DFT results

a-AlSiTiOx (Al:Si:Ti = 63:32:5) was studied in r²SCAN+rVV10 (remark: a learned potential made the glass), where its harmonic heat capacity (500 K) equals 0.986 J/(g K) and its harmonic heat capacity (600 K) equals 1.04 J/(g K).
Within r²SCAN+rVV10, amorphous B70Na30 oxide (remark: a learned potential made the glass) is found to have a harmonic heat capacity (100 K) of 0.393 J/(g K), a harmonic heat capacity (150 K) of 0.559 J/(g K), a harmonic heat capacity (200 K) of 0.699 J/(g K), a harmonic heat capacity (250 K) of 0.821 J/(g K), a harmonic heat capacity (300 K) of 0.927 J/(g K) and a harmonic heat capacity (400 K) of 1.10 J/(g K).
Within r²SCAN+rVV10, amorphous aluminum lanthanum oxide (Al₀.₈₅La₀.₁₅O₁.₅) (remark: a learned potential made the glass) is found to have a harmonic heat capacity (500 K) of 0.778 J/(g K) and a harmonic heat capacity (600 K) of 0.816 J/(g K).
Within r²SCAN+rVV10, amorphous Si87Mg13 oxynitride with 66% N (remark: a learned potential made the glass) is found to have a harmonic heat capacity (100 K) of 0.198 J/(g K), a harmonic heat capacity (150 K) of 0.355 J/(g K), a harmonic heat capacity (200 K) of 0.497 J/(g K), a harmonic heat capacity (250 K) of 0.618 J/(g K), a harmonic heat capacity (300 K) of 0.720 J/(g K) and a harmonic heat capacity (400 K) of 0.872 J/(g K).